Crystal & Space group & System & Functional & Remark & Result \\
\hline
triclinic TlZnBr3 & P1 & - & r2SCAN+rVV10 & - & average partial charge on thallium by Bader partitioning 0.73 e; average partial charge on zinc by Bader partitioning 1.01 e; average partial charge on bromine by Bader partitioning -0.58 e \\
Cu2HfS3 & P21/m & - & r2SCAN + SOC & The undoped crystal's own electrons and holes change the coefficient by 10 μV/K or more up to 10¹⁸ per cm³ at 600 K and up to 10¹⁹ at 900 K, and the second set's often at heavier doping and lower temperature too. Those values hang on the gap, and on giving electrons and holes the same relaxation time. r2SCAN usually makes a gap too narrow & n_i at 600 K 1.7e+17 per cm³; n_i at 900 K 3.3e+18 per cm³ \\
monoclinic Rb3PmHo2Se6 & C2/m & - & r2SCAN+rVV10 & - & hole effective mass along the a axis 0.52 m0; m_h* (∥ b) 0.52 m0; effective hole mass along the ab-plane normal 3.4 m0 \\
tetragonal Pd8Se & I4/mmm & - & r²SCAN & - & density of electronic states at ε_F 1.32 per eV per atom \\
Mg5ZnO6 & R32 & +0.5% biaxial strain in the (0001) plane & rigid-ion Morse (force field) & - & strain energy per atom 0.448 meV/atom; direction-averaged in-plane stress σ_ip (positive for tension) 1.268 GPa \\
rhombohedral Mg2AgAu4In & R-3m & - & r²SCAN & - & spectral reflectance R(λ) at 450 nm 82 %; spectral reflectance R(λ) at 550 nm 83 %; spectral reflectance R(λ) at 633 nm 78 %; spectral reflectance R(λ) at 650 nm 77 % \\
amorphous Fe60P23Co17 & - & - & r²SCAN & a learned potential made the glass & density 7.23 g cm⁻³ \\
monoclinic Ca2NpVO6 & P21/c & - & r²SCAN & - & valence band effective density of states N_v at 300 K 2.5e+20 per cm³; splitting between the top valence band and the next same-spin band 0.00 eV; ΔE to VB top of opposite spin 2.65 eV \\
monoclinic CaLa2RuC4 & C2/m & - & r²SCAN & - & product of resistivity and electron mean free path along the least favourable axis 44.6 ×10⁻¹⁶ Ω m² \\
monoclinic BaSn2O3 & C2 & - & r²SCAN & - & specific heat at constant volume at 298 K 0.304 J/g·K \\
triclinic C24H28N2 & P-1 & - & r2SCAN+rVV10 shifted to the HSE06 gap & - & refractive index n at 48° from [100] (λ = 589 nm) 1.60; refractive index n at 43° from [100] (λ = 589 nm) 2.07; refractive index (589 nm, 24° from c) 2.19 \\
monoclinic Cu2GeS3 & Cc & Ge vacancy & r2SCAN with HSE06 band edges & - & (2−/3−) level relative to the valence band maximum 0.97 eV; (2−/3−) level's depth below the conduction band minimum 0.23 eV \\
trigonal Na2CoTe2F & P-3m1 & - & r²SCAN & - & minimum sodium–fluorine bond distance d_min 2.46 angstrom; minimum cobalt–tellurium bond distance d_min 2.57 angstrom; minimum sodium–tellurium bond distance d_min 3.22 angstrom \\
tetragonal K3FeO2 & P41212 & - & HSE & - & computed band-gap energy 2.6 eV \\
monoclinic Pd5As & C2/m & - & r²SCAN & - & product of resistivity and electron mean free path along the least favourable axis 17.3 ×10⁻¹⁶ Ω m² \\
D03 Fe3Ge & - & -2.4% [111] uniaxial strain & HSE & - & minimum optical phonon frequency ω_min at the Γ point (imaginary modes negative) 166.3 1/cm \\
tetragonal Ag2CuTaTe4 & P-42m & - & r2SCAN + SOC & - & undoped electrical conductivity over relaxation time along the a axis at 600 K 5.4e-05 ×10¹⁸ per Ω m s; undoped electrical conductivity over relaxation time along the a axis at 900 K 0.0051 ×10¹⁸ per Ω m s; ratio of c-axis electrical conductivity to relaxation time at 600 K without doping 3.6e-05 ×10¹⁸ per Ω m s; ratio of c-axis electrical conductivity to relaxation time at 900 K without doping 0.0037 ×10¹⁸ per Ω m s \\
rhombohedral Pb9(ClO4)2F16 & R-3 & - & r2SCAN+rVV10 and r2SCAN & - & Fröhlich coupling constant α for holes 23.3; average ħω_LO 36 meV \\
monoclinic CrTa2Se6 (20-1) & C2/m & terminated by 3 Se, with CrTa2 beneath & r2SCAN+rVV10 & - & atom-projected moment m of the Cr atoms closest to the surface 2.71 μB \\
monoclinic Hg3SeS2 & Cc & - & r2SCAN + SOC & The undoped crystal's own electrons and holes change the coefficient by 10 μV/K or more up to 10¹⁹ per cm³ at 300 K, up to 10²⁰ at 600 K and up to 10²⁰ at 900 K, and the second set's often at heavier doping and lower temperature too. Those values, of which some even have their sign reversed, hang on the overlap, and on giving electrons and holes the same relaxation time. r2SCAN can close a real gap & thermoelectric power of the undoped crystal along its lowest-resistivity direction at 300 K -38 μV K⁻¹; thermoelectric power of the undoped crystal along its lowest-resistivity direction at 600 K -34 μV K⁻¹; thermoelectric power of the undoped crystal along its lowest-resistivity direction at 900 K -29 μV K⁻¹; undoped Seebeck coefficient along the second-best conducting direction at 300 K -47 μV K⁻¹; undoped Seebeck coefficient along the second-best conducting direction at 600 K -38 μV K⁻¹; undoped Seebeck coefficient along the second-best conducting direction at 900 K -32 μV K⁻¹ \\
cubic Ca2NF & Fd-3m & point defect S(F) & r2SCAN with HSE06 band edges & further charges may be stable & number of unpaired spins in charge state 0 1; number of unpaired spins in charge state -1 0.00 \\
monoclinic YRhF7 & P21/c & - & r²SCAN & - & convex hull distance ΔE_hull 0.0 meV/atom; cohesive energy (E_coh) 4.68 eV/atom; density 4.32 g cm⁻³ \\
trigonal CsKPdC2 & P3m1 & - & HSE & - & minimum optical phonon frequency ω_min at the Γ point (imaginary modes negative) 36.03 1/cm \\
V3Ru2Ga2 & R-3m & - & r²SCAN & - & partial DOS of V 3d states at E_F per eV and V atom 0.41; partial DOS of Ru 4d states at E_F per eV and Ru atom 0.26; partial DOS of Ga 4s states at E_F per eV and Ga atom 0.009; partial DOS of Ga 4p states at E_F per eV and Ga atom 0.055 \\